Calculated properties

compound	space group	functional	magnitude of the spin contribution to the tungsten magnetic moment in the presence of SOC [Bohr magnetons]	net spin magnetic moment including spin–orbit interaction [μB per formula unit]
NaTl₂WF₆	C2/m	r2SCAN+U	1.48	2.96